First-principles data

orthorhombic Ta₃WTe₂S₆ (Imm2, orthorhombic) / vdW-DF3-opt2 / formation energy: -0.85 eV per atom
monoclinic Sr₂ZnNAs (P2₁/m, monoclinic) / DFT-r2SCAN / formation energy: -1.01 eV per atom